DFT results

Crystal, Space group, Theory, Remark, Result
PbCaRuO₄, No. 107, PBEsol, -, unit cell volume 182.1 Å³; number of atoms in the cell 14
ordered In₀.₄Al₀.₆As₀.₈Sb₀.₂, No. 160, PBE, -, "unit cell volume (hexagonal axes, 30 atoms) 815.1 Å³"
MnCoP, No. 216, r2SCAN, -, unit cell volume 153.5 Å³; number of atoms in the cell 12
LaAg2, P6/mmm, PW91, -, unit cell volume 75.19 Å³; number of formula units Z 1
Rn, No. 194, r²SCAN+D3(BJ), doubtful: two programs disagree under rVV10, unit cell volume (2 atoms) 132.4 Å³; volume per atom 66.20 Å³
InTaSe4, P2/c, HISS+SOC, -, unit cell volume (12 atoms) 294.9 Å³
LiIrZn₂, No. 225, MACE-MPA-0 (machine-learned potential), -, unit cell volume (16 atoms) 222.4 Å³
Hf₂NbCN₂, No. 107, PBEsol, -, unit cell volume (Z = 2) 136.4 Å³